Calculated properties

CaBi2B4O10 in P-1, no. 2
functional: r2SCAN
wavenumber of the most intense infrared band: 1260 cm⁻¹
intensity of the strongest IR band: 1821 km/mol
total infrared absorption intensity: 16679 km/mol
maximum polar-mode LO frequency ωLO: 1497 cm⁻¹

Au2Zn3 in Fdd2, no. 43
functional: r2SCAN
interband imaginary permittivity ε″ at 3 eV: 10
interband imaginary permittivity ε″ at 5 eV: 3.2

Sn3Pb2Si3 in Amm2, at 2 GPa
functional: MACE-MPA-0 (machine-learned potential)
volume: 29.4 Å3/atom

SbAl3N2P2 in P3m1, no. 156
functional: r2SCAN+D4
density of states N(E) averaged over approximately EF ± 0.2 eV: 0.173 states/eV per atom

RbEr2Cu3Se5 in Cmcm, no. 63
functional: r2SCAN
remark: 4f levels left out
convex hull distance ΔE_hull: 1 meV per atom
theoretical density: 6.68 g/cm³

LaCuHf2N4 in Cmcm, no. 63, Nb-on-Hf substitution (Nb_Hf)
functional: r2SCAN with HSE06 band edges
acceptor ionization energy (-1/0): 0.98 eV
(-1/0) CTL below the CBM: 0.03 eV

K3Hg2ZnF9 in P-3m1, no. 164
functional: r2SCAN
ΔE(VB1–VB2): 0.00 eV

La5Au3Al17 in I4mm, no. 107
functional: r2SCAN
spectral width of the indefinite-permittivity range: 0.00 eV
average interband ε₂ between 800 and 2500 nm: 51